DFT (r2SCAN) gives PuSeS (space group P21/c) a volume magnetization μ0M of 0.87 T and a spin polarization at the Fermi level of 88 %.

r2SCAN+U gives La1 Mn2 O6 Sr1 (space group I-42m, No. 121) a volume magnetization μ0M of 0.71 T and a spin polarization at the Fermi level of 100 %.

DFT (r2SCAN) predicts that Ga1 La2 Rh4 Sb3 (space group P-4m2, No. 115) has a volume magnetization μ0M of 0.039 T and a spin polarization at the Fermi level of 21 %.

DFT (r2SCAN) predicts that Ga1 Hf4 Ni1 (space group P4/mcc, No. 124) has a volume magnetization μ0M of 0.053 T and a spin polarization at the Fermi level of -2 %.

DFT (r2SCAN) gives Au3 Cu1 Pd8 (space group P1, No. 1) a volume magnetization μ0M of 0.090 T and a spin polarization at the Fermi level of -46 %.

DFT (r2SCAN) predicts that Ba4 Cd1 In1 (space group P4/mmm, No. 123) has a volume magnetization μ0M of 0.012 T and a spin polarization at the Fermi level of -3 %.

r2SCAN+U predicts that In2 Ni1 O5 (space group P21/c, No. 14) has a volume magnetization μ0M of 0.00 T.

DFT (r2SCAN) predicts that Ba3 Cu3 In1 O12 Sc3 (space group I222, No. 23) has a volume magnetization μ0M of 0.12 T.

r2SCAN+U predicts that Cr1 F6 Na2 Rb1 (space group P21/c, No. 14) has a volume magnetization μ0M of 0.24 T.

DFT (r2SCAN) predicts that In1 N1 Sc2 (space group Cmcm, No. 63) has a volume magnetization μ0M of 0.093 T and a spin polarization at the Fermi level of -10 %.

DFT (r2SCAN) predicts that Li15 O48 Ta16 (space group R3, No. 146) has a volume magnetization μ0M of 0.014 T and a spin polarization at the Fermi level of -82 %.

DFT (r2SCAN) gives B1 Ge3 Mn5 (space group P63/mcm, No. 193) a volume magnetization μ0M of 1.38 T and a spin polarization at the Fermi level of -23 %.

r2SCAN+U predicts that Cr1 Nb1 O4 (space group I-4m2, No. 119) has a volume magnetization μ0M of 0.49 T.

DFT (r2SCAN) gives Au6 Rh1 Ti2 (space group C2/m, No. 12) a volume magnetization μ0M of 0.010 T and a spin polarization at the Fermi level of 4 %.

r2SCAN+U predicts that O5 S1 V1 (space group P-1, No. 2) has a volume magnetization μ0M of 0.13 T.

DFT (r2SCAN) gives Ga3 Hf5 (space group P63/mcm, No. 193) a volume magnetization μ0M of 0.059 T and a spin polarization at the Fermi level of 0.0 %.